compound & symmetry & method & result \\
\hline
BaSr3H4N4 & Imm2 & HSE & cell volume V 381.3 Å³; number of formula units Z 2 \\
CsPbIrH6 & P3m1 & r²SCAN & unit cell volume (9 atoms) 141.1 Å³ \\
TaCr3Si4 & R3 & GGA-PBEsol & unit-cell volume (hexagonal axes) 307.7 Å³; number of atoms in the cell 24; volume per atom 12.82 Å³ \\
IrRhSn & Pnma & GGA-PBEsol & volume of the conventional unit cell 187.9 Å³; number of formula units Z 4 \\
Nb2C & Pnnm & r²SCAN & unit cell volume (Z = 2) 83.98 Å³ \\
Ac2HfO5 & Pnma & r²SCAN & unit cell volume (32 atoms) 495.0 Å³ \\
Ca9Si4O16(O2) & P21/c & HSE & cell volume V (62 atoms) 886.6 Å³ \\
NaLi2Ba3SbBi2 & Amm2 & HSE & cell volume 615.9 Å³; number of formula units Z 2; volume per atom 34.22 Å³ \\
La2CoIn8 & P4/mmm & r²SCAN & cell volume V 273.4 Å³; number of atoms in the cell 11 \\
bcc Cs & - & MS2 & conventional cell volume (2 atoms) 240.2 Å³ \\
CsMgBr3 & P63/mmc & r²SCAN & volume of the conventional unit cell 332.7 Å³; number of formula units Z 2; volume per atom 33.27 Å³ \\
willemite (Zn2SiO4) & - & HSE06+D3 & conventional cell volume (hexagonal axes, 126 atoms) 1550 Å³ \\
Sc2Nb2O7 & Fd-3m & r²SCAN & volume of the conventional unit cell 985.8 Å³; number of atoms in the cell 88 \\
NdGa2Al2 & I4/mmm & r²SCAN & unit cell volume (Z = 2) 195.9 Å³; volume per atom 19.59 Å³ \\
La2RhPd3Ge4 & P-4m2 & r²SCAN & volume of the conventional unit cell (10 atoms) 192.5 Å³ \\
Nb6AgBi & Pm-3 & r²SCAN & unit cell volume 148.5 Å³; number of formula units Z 1 \\
Lu2AgTl & Fm-3m & rev-vdW-DF2 & conventional cell volume 381.7 Å³; number of atoms in the cell 16; volume per atom 23.86 Å³ \\
Ac6O5I6 & Pmm2 & r2SCAN+rVV10 & cell volume V (Z = 1) 501.8 Å³; volume per atom 29.52 Å³ \\
cubic Mg2Sn & - & MACE-MPA-0 (machine-learned potential) & unit cell volume 310.9 Å³; number of formula units Z 4 \\
Al2HfZn3 & P4/mmm & r²SCAN & conventional cell volume 95.58 Å³; number of atoms in the cell 6; volume per atom 15.93 Å³ \\
AcAgOSe & P4/nmm & TM & unit-cell volume (Z = 2) 165.0 Å³ \\
NaO & P42/mmc & GGA-PBEsol & unit cell volume 65.17 Å³; number of atoms in the cell 4 \\
NaTlFe2O6 & Pmn21 & r2SCAN+U & cell volume 211.8 Å³; number of formula units Z 2 \\
SnSi2Ge3 & Imm2 & GGA-PBEsol & volume of the conventional unit cell (Z = 2) 282.0 Å³; volume per atom 23.50 Å³ \\
spinel Hf3N4 & - & GGA-PBEsol & conventional cell volume 734.0 Å³; number of atoms in the cell 56 \\
In3Al3P2As4 & P3m1 & AM05 & conventional cell volume 300.2 Å³; number of atoms in the cell 12 \\
MAB phase Mn2AlB2 & Cmmm & r²SCAN & unit-cell volume (Z = 2) 95.90 Å³ \\
BaPb6Sn2 & Immm & r²SCAN & conventional cell volume 586.8 Å³; number of formula units Z 2; volume per atom 32.60 Å³ \\
Cs2Ca2H2Cl3F & Cmcm & r²SCAN & unit cell volume 1024 Å³; number of formula units Z 4 \\
SnPtSe4 & C2/m & PBE+D3(BJ) & unit cell volume (Z = 2) 274.7 Å³ \\
PtPbBiO6 & P312 & r²SCAN & volume of the conventional unit cell 125.5 Å³; number of atoms in the cell 9 \\
SrTeF6 & C2/m & PET-MAD-S 1.6 (machine-learned potential) & conventional cell volume 333.6 Å³; number of atoms in the cell 16 \\